Simulation summary

Compound, Space group, Method, Result
Na3In3CrO8, R-3m, r2SCAN+U, calculated least direct gap 1.00 eV
monoclinic Ba2BiSbO6, -, HSE06 hybrid DFT, calculated least direct gap 3.96 eV; calculated band gap with spin-orbit coupling 2.53 eV; calculated least direct gap with spin-orbit coupling 3.68 eV